We ran ab initio molecular dynamics (r2SCAN, at a learned potential's melting point) on CsCaBi (P4/nmm) and found that its melting enthalpy ΔHm from first-principles molecular dynamics is 75.6 kJ/mol, its V_solid at the calculated melting point Tm (ab initio MD) is 52.93 A^3/atom, its density ρ in the molten state at the predicted melting temperature (ab initio MD) is 3.46 g/cm^3 and its DFT-MD melt DOS(EF) at the computed melting point is 0.26 per eV and atom.
When LiTm3In4 (Im-3m) (temperature: melting, phases: both) is calculated with ab initio molecular dynamics (r2SCAN, at a learned potential's melting point), the melting enthalpy ΔHm from first-principles molecular dynamics is 136.0 kJ/mol, the relative volume change upon fusion is 5.6 %, the density ρ in the molten state at the predicted melting temperature (ab initio MD) is 7.42 g/cm^3, the DFT-MD melt DOS(EF) at the computed melting point is 0.63 per eV and atom and the V_solid at the calculated melting point Tm (ab initio MD) is 25.76 A^3/atom.